Simulation summary

Compound & Space group & Case & Theory & Result \\
\hline
Ba$_{3}$InPu$_{2}$O$_{9}$ & P$\bar{3}$m1 & - & DFT (r2SCAN) & μ_Pu 3.14 μB \\
Ag$_{2}$SnSe$_{2}$S & Cmc2$_{1}$ & (100) surface, outermost layer Se, subsurface Ag, from the bulk band edges & hybrid DFT (HSE06) & surface ionization potential (IP) 5.85 eV \\
wurtzite InP & P6$_{3}$mc & vanadium dopant on an In site, at the chemical potential limit most favorable to the defect & r2SCAN+rVV10 with HSE06 band edges & defect formation energy E^f for a mid-gap Fermi level 1.56 eV \\
TiTaRu$_{2}$Ga$_{4}$ & P4mm & - & DFT (r2SCAN) & average DOS within approximately ±0.2 eV of the Fermi level 0.641 states/eV per atom \\